Simulation summary

At the TPSS level, cubic Nb3 Ti1 (Fm-3m, no. 225) shows a cell volume of 281.0 Å³ and a number of atoms in the cell of 16.
According to DFT (r2SCAN), monoclinic Al3 As2 Bi1 Ga1 Sb1 (Cm, no. 8) has a cell volume (16 atoms) of 424.9 Å³.
According to hybrid DFT (HSE06), hexagonal cadmium oxide (P6_3mc, no. 186) has a cell volume of 132.3 Å³ and a number of atoms in the cell of 8.
According to r²SCAN+D3(BJ)-ATM, zinc silicate-II has a cell volume of 314.8 Å³ and a number of formula units Z of 4.
At the N12 level, Ag2P2O7 (C2/m) shows a cell volume (Z = 2) of 281.2 Å³.
At the DFT (r2SCAN) level, Sc3RhIr2 (P-3m1) shows a cell volume (12 atoms) of 198.7 Å³.
According to BEEF-vdW, rhombohedral As2 Ga3 In1 N2 (R3m, no. 160) has a cell volume (hexagonal axes, 24 atoms) of 454.1 Å³.
At the DFT (r2SCAN) level, tetragonal O4 Pd1 Zn2 (P4_122, no. 91) shows a cell volume of 306.3 Å³ and a number of formula units Z of 4.
At the rev-vdW-DF2 level, monoclinic Ba1 Li2 Se1 Si1 Te3 (Cm, no. 8) shows a cell volume (16 atoms) of 482.8 Å³.
According to DFT (r2SCAN), rhombohedral Al1 La4 Si1 (R3m, no. 160) has a cell volume (hexagonal axes, Z = 12) of 2241 Å³ and a volume per atom of 31.12 Å³.
At the PET-OMat-S (machine-learned potential) level, tetragonal Bi2 K3 O9 Ta1 (P4/mmm, no. 123) shows a cell volume (Z = 1) of 221.3 Å³.
At the bond-order (force field) level, cubic zinc telluride (F-43m, no. 216) shows a cell volume of 219.1 Å³ and a number of formula units Z of 4.
According to PET-OMAD-S (machine-learned potential), cubic Ca3 La1 (Pm-3m, no. 221) has a cell volume (Z = 1) of 157.8 Å³.
According to SCAN, hexagonal Al3 Au1 Ca3 Si2 (P-62m, no. 189) has a cell volume of 179.9 Å³ and a number of formula units Z of 1.
At the DFT (r2SCAN) level, cubic Os1 Re1 Zr2 (Fm-3m, no. 225) shows a cell volume of 282.2 Å³, a number of atoms in the cell of 16 and a volume per atom of 17.64 Å³.
At the PET-OMat-S (machine-learned potential) level, Nb7Co (Im-3m) shows a cell volume of 277.3 Å³ and a number of atoms in the cell of 16.
At the rMS-RPBEl level, hexagonal C1 Ga1 Nb1 Ti1 (P-6m2, no. 187) shows a cell volume (8 atoms) of 112.2 Å³.
According to MACE-MPA-0 (machine-learned potential), LiAgS (P4/nmm) has a cell volume of 98.77 Å³, a number of atoms in the cell of 6 and a volume per atom of 16.46 Å³.
According to SevenNet-l3i5 (machine-learned potential), trigonal La1 Lu1 O2 S1 (P3m1, no. 156) has a cell volume (Z = 1) of 107.8 Å³.
According to DFT (r2SCAN), witherite (barium carbonate) (Pnma, no. 62) has a cell volume (20 atoms) of 305.4 Å³ and a volume per atom of 15.27 Å³.
At the DFT-LDA level, Al3Ga4As7 (R3m) shows a cell volume (hexagonal axes) of 935.4 Å³ and a number of atoms in the cell of 42.
At the r²SCAN+rVV10 level, monoclinic Al1 Na1 S1 Te1 (C2/c, no. 15) shows a cell volume of 1763 Å³ and a number of atoms in the cell of 64.
At the SevenNet-l3i5 (machine-learned potential) level, monoclinic Ni5 V1 (C2/m, no. 12) shows a cell volume (12 atoms) of 131.1 Å³.
According to DFT (r2SCAN), trigonal Ag1 Ba6 Ru1 (P-31c, no. 163) has a cell volume of 810.4 Å³ and a number of atoms in the cell of 16.